Computed values

With DFT-PBEsol, we obtain for fergusonite NbLaO4 a unit-cell volume (Z = 4) of 325.8 Å³.
Calculations on GaAlP2 (space group P-4m2) with TPSS yield a unit-cell volume of 82.59 Å³ and a number of formula units Z of 1.